Task: estimate the revTPSS result for Pd2HfGa (Fm-3m).
Answer: unit-cell volume (16 atoms) 254.6 Å³

Q: What does PET-MAD-S 1.6 (machine-learned potential) give for tetragonal BaSe2 (I4/mmm)?
A: The volume of the unit cell (6 atoms) is 199.3 Å³.

Task: estimate the r2SCAN+rVV10 result for orthorhombic ZrNF (Fmmm).
Answer: cell volume (Z = 8) 325.0 Å³

Q: What does DFT (LDA) give for hexagonal Cu2SrMg (P63/mmc)?
A: The unit-cell volume is 169.6 Å³, the number of atoms in the cell is 8 and the volume per atom is 21.20 Å³.

Task: estimate the r2SCAN0 result for Al2SiO4(OH)2 (Pnma).
Answer: cell volume V (44 atoms) 350.2 Å³ and volume per atom 7.960 Å³

Task: estimate the r2SCAN+rVV10 result for MoSb2O6 (Pc).
Answer: volume of the conventional unit cell 250.6 Å³ and number of formula units Z 2

Q: What does DFT-r2SCAN give for trigonal ZrLiTe2 (P-3m1)?
A: The cell volume V (4 atoms) is 100.7 Å³.

Q: What does DFT-r2SCAN give for RbKCd2As2 (P4mm)?
A: The volume of the conventional unit cell is 172.2 Å³ and the number of atoms in the cell is 6.